hexagonal gallium mononitride, hydrogen–vacancy defect pair (H_i–V_N); r2SCAN; metastable trap level Et − Ev (0/+) 1.49 eV
ferroelectric orthorhombic hafnium(IV) oxide, silicon–lanthanum defect pair (SiHf–LaHf); HSE06; metastable trap level Et − Ev (2-/-) 5.44 eV; metastable trap depth Ec − Et (2-/-) 0.64 eV